formula & space group & method & harmonic heat capacity at 298 K by a learned potential [J/(mol K)] \\
\hline
Ge$_2$ScW & Pbam, orthorhombic & PET-OMat, harmonic, at constant volume, on a structure that the potential relaxed and DFT didn't & 94.0 \\
monoclinic Ag$_{4}$ZnS$_{3}$ & P2$_{1}$, No. 4 & PET-MAD, harmonic, at constant volume, on a structure that the potential relaxed and DFT didn't & 189.6 \\
ZrO(C2O4) & C2/c & PET-MAD, harmonic, at constant volume, on a structure that the potential relaxed and DFT didn't & 123.2 \\
SrMg2O3 & Immm & PET-MAD, harmonic, at constant volume, on a structure that the potential relaxed and DFT didn't & 117.0 \\